When a sheet of In6Se5S (Cm) (1 layer) is calculated with MACE-MPA-0+D3(BJ) (machine-learned potential), the cleaving energy is 0.3 J/m². We ran PBE+D3(BJ) on a 2D sheet of InGaSe3 (R3m) (2 layers) and found that its cleaving energy is 0.4 J/m². When a 2D sheet of HfPtSe3Te (Pm) (2 layers) is calculated with PBE+D3(BJ), the cleaving energy is 0.5 J/m². We ran rev-vdW-DF2 on a sheet of TlF-I (P4/nmm) (2 layers) and found that its cleaving energy is 0.2 J/m².